DFT results

Formula & Space group & Method & Result \\
\hline
CIN & Pmmn & rev-vdW-DF2 & cell volume V 156.1 Å³; number of atoms in the cell 6; volume per atom 26.02 Å³ \\
MgCdHgZnO4 & Cm & r2SCAN & unit cell volume (16 atoms) 225.3 Å³ \\
TiV2Mo3B4 & Amm2 & r2SCAN & unit cell volume 215.6 Å³; number of atoms in the cell 20; volume per atom 10.78 Å³ \\
vysotskite (PdS) & P42/m & r2SCAN+D3 & volume of the unit cell (Z = 8) 273.8 Å³; volume per atom 17.11 Å³ \\
pyrochlore Nd2Zr2O7 & - & r2SCAN & unit cell volume 1228 Å³; number of atoms in the cell 88; volume per atom 13.96 Å³ \\
GaAlO3 & Cm & PBEsol & unit cell volume 200.0 Å³; number of formula units Z 4; volume per atom 10.00 Å³ \\
MgMn4Ge3 & Pnma & r2SCAN & unit-cell volume 964.5 Å³; number of atoms in the cell 64; volume per atom 15.07 Å³ \\
LiYPd2P2 & P-3m1 & r2SCAN & cell volume V 95.64 Å³; number of formula units Z 1; volume per atom 15.94 Å³ \\